* GaSe5Y6 (No. 12): r²SCAN ΔE_hull 0.0 meV per atom, energy of cohesion 5.22 eV per atom, DOS at EF 0.36 per eV per atom, bare Sommerfeld coefficient 10.1 mJ/(mol K²), density 5.65 g/cm^3
* AsB2Nb5 (No. 140): r²SCAN ΔE_hull 0.0 meV per atom, energy of cohesion 6.68 eV per atom, DOS at EF 0.25 per eV per atom, bare Sommerfeld coefficient 4.64 mJ/(mol K²), density 8.14 g/cm^3
* TiV3 (No. 225), double counting: fixed, bands: pbesol, kelvin: 600: PBEsol+DMFT at 600 K with a fixed double counting, paramagnetic Eg (DMFT, paramagnetic) 0.0 eV, ratio of the DMFT effective mass to the band mass 1.41, DMFT electronic specific heat coefficient per formula unit 28.9 mJ/(mol K²), largest long-time local moment (z component, paramagnetic DMFT) 0.63 Bohr magnetons, highest DMFT-calculated instantaneous local moment along the quantization axis 2.04 Bohr magnetons; vs measured: V0.75Ti0.25 (alloy, bcc, Im-3m): Sommerfeld coefficient = 10.6 mJ/(mol K²) (normal state)
* AsGa2MnO8 (No. 65): r²SCAN+U ΔE_hull 93 meV per atom, DOS at EF 0.37 per eV per atom, bare Sommerfeld coefficient 10.4 mJ/(mol K²), density 5.70 g/cm^3